{"formula": "Ni3B7O13Cl", "sg": "F-43c, cubic", "xc": "r2SCAN+U", "energy above hull [meV/atom]": 13, "density [g/cm³]": 3.82}